r2SCAN predicts that Nb$_{2}$Ti$_{3}$C$_{4}$ (space group C2/m) (-1.2% (010) biaxial strain) has a longest distance from Nb to its first shell of neighbours of 2.210 Å and a strain normal to the (010) plane of 0.614 %.